Within r²SCAN+rVV10, Al3SbP2 (space group P-4m2) (elements: metals) is found to have an energy cost of the most favourable interchange of two atoms of different species of 3.47 eV. Within r2SCAN, Fe2Ni3 (space group No. 123) (elements: metals) is found to have an energy cost of the most favourable interchange of two atoms of different species of 0.17 eV. Within r2SCAN, MnAu2 (space group I4/mmm) is found to have an energy cost of the most favourable interchange of two atoms of different species of 1.16 eV. Within r2SCAN, double perovskite Ca2InTaO6 is found to have an energy cost of the most favourable interchange of two atoms of different species of 1.13 eV. MoSi2P4 (space group No. 160) (elements: metals) was studied in r2SCAN, where its energy cost of the most favourable interchange of two atoms of different species equals 6.01 eV. Within r²SCAN+rVV10, La2CdBi4 (space group No. 115) is found to have an energy cost of the most favourable interchange of two atoms of different species of 1.31 eV. Within r2SCAN, Y2RuZn4 (space group P4/nmm) is found to have an energy cost of the most favourable interchange of two atoms of different species of 1.65 eV. SrBi2O6 (space group No. 162) was studied in r²SCAN+rVV10, where its energy cost of the most favourable interchange of two atoms of different species equals 4.90 eV.